Calculated properties

Hg4PdSr (Cmcm), temperature: 300 by self-consistent phonons (a learned potential corrected by r2SCAN, on DFT's structure as the potential relaxed it when warm) -> static ω_min in the supercell (SCPH, r2SCAN-corrected ML potential, T = 300 K) 10 cm-1, static-limit frequency of the lowest-lying mode that doubles the unit cell, from SCPH at 300 K with a machine-learned potential corrected to the r2SCAN level 10 cm-1, lowest static optical phonon frequency at Γ (SCPH, r²SCAN-corrected potential, 300 K) 21 cm-1, anharmonicity measure σ including zero-point motion at 300 K from SCPH with an r2SCAN-corrected potential 0.38, vibrational free energy at 300 K from SCPH with an r2SCAN-corrected potential -95.7 meV per atom, SCPH phonon entropy S_ph(300 K) from an ML potential with an r²SCAN correction 333.6 J/(mol K)
Ba3AsP2 (P-62m), temperature: 300 by self-consistent phonons (a learned potential corrected by r2SCAN, on DFT's structure as the potential relaxed it when warm) -> static ω_min in the supercell (SCPH, r2SCAN-corrected ML potential, T = 300 K) 26 cm-1, static-limit frequency of the lowest-lying mode that doubles the unit cell, from SCPH at 300 K with a machine-learned potential corrected to the r2SCAN level 40 cm-1, lowest static optical phonon frequency at Γ (SCPH, r²SCAN-corrected potential, 300 K) 62 cm-1, anharmonicity measure σ including zero-point motion at 300 K from SCPH with an r2SCAN-corrected potential 0.23, vibrational free energy at 300 K from SCPH with an r2SCAN-corrected potential -46.3 meV per atom, SCPH phonon entropy S_ph(300 K) from an ML potential with an r²SCAN correction 244.8 J/(mol K)